First-principles data

compound & symmetry & functional & remark & result \\
\hline
BiHgRb & P6$_{3}$/mmc, no. 194 & r2SCAN+rVV10 & - & conventional cell volume 230.1 Å³; number of atoms in the cell 6 \\
SnSi$_{7}$ & P$\bar{4}$m2, no. 115 & LDA & - & unit-cell volume 171.7 Å³; number of formula units Z 1; volume per atom 21.46 Å³ \\
Na2ScPS4 & P2/m, no. 10 & HSE06 & - & volume of the conventional unit cell 154.5 Å³; number of atoms in the cell 8 \\
Zn$_{2}$PdLaCa & C2, no. 5 & PBEsol & - & volume of the conventional unit cell (10 atoms) 217.0 Å³; volume per atom 21.70 Å³ \\
Y3Si2I & P-3m1 & PET-OMAD-S (machine-learned potential) & - & unit cell volume (6 atoms) 157.9 Å³ \\
BiAlRuTe5 & Pmn21 & r2SCAN+rVV10 & - & volume of the unit cell 497.3 Å³; number of formula units Z 2; volume per atom 31.08 Å³ \\
ZnLa$_{2}$Se$_{4}$ & Fd$\bar{3}$m, no. 227 & r2SCAN+rVV10 & - & volume of the unit cell (Z = 8) 1678 Å³ \\
Bi$_{5}$NiSrNa$_{3}$ & P2$_{1}$/m, no. 11 & r2SCAN+rVV10 & - & cell volume (Z = 2) 548.2 Å³; volume per atom 27.41 Å³ \\
Ni$_{4}$CuO$_{5}$ & C2/m, no. 12 & r2SCAN+rVV10 & - & unit cell volume (Z = 4) 363.2 Å³; volume per atom 9.080 Å³ \\
InPt$_{2}$Dy & P6$_{3}$/mmc, no. 194 & r²SCAN & - & unit cell volume 160.5 Å³; number of formula units Z 2 \\
VAg$_{4}$O$_{4}$ & I$\bar{4}$, no. 82 & LDA & - & unit cell volume 249.4 Å³; number of atoms in the cell 18 \\
HgSe (mercury selenide) & Pnma, no. 62 & HSE06+D3 & - & conventional cell volume 232.7 Å³; number of formula units Z 4 \\
GeSnO$_{4}$ & Cmmm, no. 65 & PBE & - & volume of the unit cell 133.9 Å³; number of formula units Z 2; volume per atom 11.16 Å³ \\
Zn$_{2}$SeTe & Pmn2$_{1}$, no. 31 & PET-OMAD-S (machine-learned potential) & - & cell volume 200.5 Å³; number of formula units Z 2 \\
Cu$_{3}$SbS$_{4}$ & P$\bar{4}$3m, no. 215 & PBEsol & doubtful & unit cell volume (8 atoms) 154.0 Å³ \\
BiSnNi & R$\bar{3}$m, no. 166 & LDA & - & unit cell volume (hexagonal axes) 393.1 Å³; number of formula units Z 6 \\
Sr$_{2}$Se$_{3}$ & P$\bar{1}$, no. 2 & rMS-RPBEl & - & unit-cell volume (Z = 1) 157.3 Å³; volume per atom 31.47 Å³ \\
β-strontium bromide & Fm$\bar{3}$m, no. 225 & r²SCAN & - & volume of the unit cell 405.8 Å³; number of formula units Z 4 \\
GaVCo$_{2}$ & Fm$\bar{3}$m, no. 225 & HSE06 & - & conventional cell volume (Z = 4) 198.7 Å³ \\
Ge$_{2}$V$_{2}$Te$_{5}$ & P3m1, no. 156 & rVV10 & - & volume of the unit cell (18 atoms) 496.4 Å³ \\
FrLaS2 & P63/mmc & r2SCAN+rVV10 & - & volume of the unit cell (8 atoms) 265.8 Å³ \\
WSc$_{2}$O$_{5}$ & P2$_{1}$/c, no. 14 & r²SCAN & - & volume of the unit cell 351.4 Å³; number of atoms in the cell 32 \\
Co$_{6}$Mo$_{7}$ & R$\bar{3}$m, no. 166 & GAM & - & unit cell volume (hexagonal axes) 510.5 Å³; number of atoms in the cell 39; volume per atom 13.09 Å³ \\
orthorhombic tridymite (silica) & C222$_{1}$, no. 20 & PBE & - & unit cell volume 376.7 Å³; number of atoms in the cell 24 \\